DFT results

crystal	space group	theory	remark	result
zirconium copper germanide (ZrCuGe$_{2}$)	P4/nmm	DFT-r2SCAN	-	volume of the conventional unit cell (Z = 2) 132.0 Å³
tantalum platinum antimonide (TaPt$_{6}$Sb)	P4/mmm	DFT-r2SCAN	-	cell volume V (Z = 1) 130.2 Å³
AsGa$_{3}$PSb	Cm	DFT-PBE	-	volume of the conventional unit cell (Z = 2) 300.0 Å³; volume per atom 25.00 Å³
cobalt iron chromium oxide (CoFeCrO$_{4}$)	Imma	r2SCAN+U	-	conventional cell volume 296.2 Å³; number of atoms in the cell 28; volume per atom 10.58 Å³
Pb$_{5}$S$_{2}$SeTe$_{2}$	I4mm	DFT-PBE	-	volume of the conventional unit cell 637.1 Å³; number of formula units Z 2
Fe$_{2}$CoGa intermetallic	Fm$\bar{3}$m	DFT-PBEsol	-	unit-cell volume (16 atoms) 181.5 Å³; volume per atom 11.34 Å³
indium gold arsenide (InAuAs$_{2}$)	P2/m	PET-OMat-S (machine-learned potential)	-	conventional cell volume 93.19 Å³; number of formula units Z 1
lutetium titanium silicide (LuTiSi)	P4/nmm	DFT-PBEsol	-	unit cell volume (Z = 2) 113.1 Å³
niobium nitride (Nb$_{2}$N$_{3}$)	P4$_{2}$/nmc	DFT-r2SCAN	-	cell volume (10 atoms) 102.8 Å³; volume per atom 10.28 Å³
vanadium chromium hydride (V$_{2}$CrH$_{6}$)	Immm	DFT-r2SCAN	-	conventional cell volume (18 atoms) 117.2 Å³
ytterbium zinc antimonide (YbZn$_{2}$Sb$_{2}$)	P$\bar{3}$m1	PET-OMat-S (machine-learned potential)	doubtful: it relaxed to a cell whose proportions differ from the given one's by over 8%	unit-cell volume (Z = 1) 123.8 Å³
Ba$_{2}$SnBi$_{2}$ intermetallic	Immm	r2SCAN+rVV10	-	unit-cell volume (10 atoms) 376.3 Å³
Sc4SbS2	Cmcm	DFT-PBEsol	-	unit cell volume (28 atoms) 552.3 Å³
RhSn$_{2}$ intermetallic	I4/mcm	B3LYP	-	unit cell volume (Z = 4) 247.3 Å³
F$_{48}$Ge$_{7}$MnPb$_{8}$	P$\bar{1}$	PBE0	-	unit cell volume (64 atoms) 1045 Å³
TiWNbC3	P3m1	mBEEF	-	volume of the unit cell (Z = 1) 62.41 Å³
titanium niobium selenide (TiNb$_{3}$Se$_{8}$)	P$\bar{3}$m1	DFT (LDA)	-	volume of the unit cell (Z = 1) 241.2 Å³; volume per atom 20.10 Å³
TiAg intermetallic	Pmma	HISS	doubtful	volume of the conventional unit cell 70.24 Å³; number of atoms in the cell 4; volume per atom 17.56 Å³
cubic AlP	-	DFT-PBEsol	-	unit-cell volume (8 atoms) 163.8 Å³
rubidium cadmium arsenide (RbCd$_{4}$As$_{3}$)	C2/m	DFT-PBEsol	-	volume of the unit cell 423.9 Å³; number of atoms in the cell 16
sodium aluminum hydride (NaAlH$_{4}$)	P2$_{1}$/c	r2SCANh	-	unit-cell volume (12 atoms) 119.9 Å³
GePd$_{2}$Si	Pmc2$_{1}$	MACE-MPA-0 (machine-learned potential)	-	cell volume V 124.2 Å³; number of formula units Z 2; volume per atom 15.52 Å³
O7RuSnSr3	I4mm	DFT-r2SCAN	-	unit cell volume (24 atoms) 327.8 Å³
Pb	Fm-3m	vdW-DF2	-	conventional cell volume 143.8 Å³; number of atoms in the cell 4